| formula | space group | system | theory | remark | result |
|---|---|---|---|---|---|
| HfTi4Al | Cmmm | - | r2SCAN | - | hydrostatic bulk modulus 101 GPa |
| KS9 | C2 | - | r²SCAN+rVV10 | - | bulk modulus 10 GPa |
| EuIrPt | Imma | - | MACE-MPA-0 (machine-learned potential) | - | energy of formation -0.71 eV per atom |
| InSb2Te | P4/mmm | - | r²SCAN+rVV10 | - | bulk modulus 57 GPa |
| C34H16 | P21/c | -0.75% biaxial strain in the (001) plane | RS-DDH | - | computed band gap 2.65 eV |
| AgCa2I6Li | R3 | - | r²SCAN+D4 | without LO-TO splitting | top optical phonon 210 cm⁻¹ |
| AcTc2O8I | P-3m1 | - | r2SCAN | - | energy above hull 0.0 meV/atom; cohesive energy 5.26 eV/atom; density 3.91 g/cm³; formation energy with spin-orbit coupling -1.921 eV/atom |
| PbTe | P6_3/mmc | - | r²SCAN+rVV10 | - | mean Bader basin volume (Pb) 27.7 Å³; mean Bader basin volume (Te) 41.6 Å³ |
| NbSbSn | Fmmm | - | r2SCAN | - | mean Bader charge (Nb) 0.70 e; mean Bader charge (Sn) -0.24 e; mean Bader charge (Sb) -0.46 e |
| HfS6SnTi | R3 | 2D sheet, 1 layer | r²SCAN+D3(BJ) | doubtful | cleavage energy 0.33 J/m² |
| Bi2CeS6Tl3 | C2/m | - | r²SCAN+rVV10 | - | electron density of states mass 0.22 m_e; effective density of conduction states at 300 K 2.6e+18 per cm³; distance to the next conduction band of its spin 0.72 eV; distance to the conduction bottom of the other spin 0.03 eV; hole density of states mass 20 m_e; effective density of valence states at 300 K 2.3e+21 per cm³ |
| rhombohedral BaTiF6(01-12) grown on cubic Ag2O(100) | - | - | r²SCAN+rVV10 | - | shortest distance across 2.51 Å; interface dipole 0.10 eV |